Computed values

Q: What does r2SCAN+U give for Na2VO3 [Pnma]?
A: The cell volume (Z = 4) is 291.4 Å³.

Task: estimate the PBE result for Ni2InSe3 [R-3m].
Answer: unit-cell volume (hexagonal axes) 767.2 Å³ and number of atoms in the cell 36

Q: What does PBEsol give for LaRuZn [P-6m2]?
A: The volume of the conventional unit cell is 62.73 Å³ and the number of formula units Z is 1.

Q: What does r2SCAN give for MgSnTeO6 [P-31c]?
A: The unit cell volume (Z = 2) is 211.0 Å³.

Q: What does SevenNet-l3i5 (machine-learned potential) give for Ag2CdGeTe4 [I-4]?
A: The conventional cell volume is 536.5 Å³ and the number of atoms in the cell is 16.

Task: estimate the HSE06 result for SrYPt2Zn [F222].
Answer: unit cell volume 463.8 Å³ and number of formula units Z 4

Task: estimate the PBE result for rock-salt PbTe [Fm-3m].
Answer: cell volume (8 atoms) 283.4 Å³

Task: estimate the GFN1-xTB (tight binding) result for NbMoSSe3 [P3m1].
Answer: cell volume V 109.2 Å³, number of formula units Z 1 and volume per atom 18.20 Å³

Task: estimate the optB86b-vdW result for AlSiTe3 [P-31m].
Answer: cell volume V (Z = 2) 290.6 Å³

Task: estimate the r2SCAN result for NiTi2N2 [I4/mmm].
Answer: volume of the conventional unit cell (Z = 2) 99.90 Å³

Task: estimate the r2SCAN+rVV10 result for Li2Sn4B9N9Se8 [P3m1].
Answer: volume of the conventional unit cell (32 atoms) 513.6 Å³

Task: estimate the PBEsol result for TiNiGe2 [P4/nmm].
Answer: cell volume 113.4 Å³ and number of atoms in the cell 8

Task: estimate the r2SCAN result for TaPd4Au4 [I4/mmm].
Answer: volume of the unit cell (Z = 2) 291.8 Å³ and volume per atom 16.21 Å³

Q: What does r2SCAN give for TaTiNbMo3 [P21/m]?
A: The cell volume is 198.1 Å³ and the number of atoms in the cell is 12.

Q: What does PBEsol give for ZnHg5Te6 [P31m]?
A: The unit cell volume is 400.7 Å³, the number of atoms in the cell is 12 and the volume per atom is 33.40 Å³.

Q: What does r2SCAN give for Ni2IrSi [Fmmm]?
A: The unit cell volume (32 atoms) is 373.1 Å³.

Task: estimate the PBE result for KPb2F5 [I4/mcm].
Answer: conventional cell volume 620.5 Å³, number of atoms in the cell 32 and volume per atom 19.39 Å³

Q: What does r2SCAN give for TiCu4Be [P63mc]?
A: The unit cell volume is 141.0 Å³, the number of formula units Z is 2 and the volume per atom is 11.75 Å³.

Q: What does r2SCAN+rVV10 give for SnS2 [P-3]?
A: The unit cell volume is 1508 Å³, the number of atoms in the cell is 63 and the volume per atom is 23.93 Å³.

Task: estimate the r2SCAN+rVV10 result for Pd3Se3SCl2 [Cm].
Answer: volume of the conventional unit cell (Z = 2) 382.1 Å³

Q: What does PET-MAD (a learned potential that was trained on r2SCAN), at its own relaxed structure and not DFT's give for CsNO3 [P31]?
A: The volume of the conventional unit cell (45 atoms) is 796.5 Å³ and the volume per atom is 17.70 Å³.

Task: estimate the LDA result for RhCo6Pt [P-6m2].
Answer: conventional cell volume 89.20 Å³ and number of formula units Z 1

Task: estimate the r2SCAN+rVV10 result for KBaP [P63/mmc].
Answer: cell volume V 185.1 Å³ and number of atoms in the cell 6

Q: What does r2SCAN give for ordered Cd0.5Zn0.5Se0.5S0.5 [P3m1]?
A: The unit cell volume is 95.84 Å³ and the number of atoms in the cell is 4.